Simulation summary

| Compound | Space group | System | Method | Remark | Result |
|---|---|---|---|---|---|
| In2AlN3 | Cmc21, orthorhombic | N_Al | r2SCAN with HSE06 band edges | further charges may be stable | zero phonon line (electron capture at charge +2) 1.18 eV; relaxation energy (electron capture at charge +2) 1.38 eV; mean phonon energy (electron capture at charge +2) 10 meV; lower bound on the Huang Rhys factor (electron capture at charge +2) 134.0; classical barrier to nonradiative capture (electron capture at charge +2) 0.01 eV |
| AgMg2InSe4 | I-42m | Sr on Ag's site, in the growth that favours it most | r2SCAN+rVV10 with HSE06 band edges | - | formation energy with Fermi level at valence band top (charge +1) 0.14 eV; formation energy with Fermi level at valence band top (charge 0) 2.31 eV; formation energy with Fermi level at valence band top (charge -1) 5.12 eV |